formula, space group, case, method, result
YCu3S3, P-31m, -, r2SCAN meta-GGA, wavenumber of the most intense infrared band 224 cm^-1; highest infrared intensity among the vibrational modes 828 km/mol; total IR intensity 2151 km/mol; highest polar longitudinal optical phonon frequency 315 cm^-1
Ni2RhInB, P4/mmm, -, r2SCAN meta-GGA, E_form -0.29 eV per atom
KNaMg2Si4O10F2, C2/m, at a temperature of 300 K, r2SCAN meta-GGA, median free path ℓ of the phonons that carry heat 9.4 nm; median phonon group velocity (heat-carrying modes) 4.0 km/s; median lifetime of heat-carrying phonons 2.2 ps
Cr2MnRu, P4mm, -, r2SCAN meta-GGA, logarithmic volume derivative of the magnetic moment 1.37; bulk modulus B 134 GPa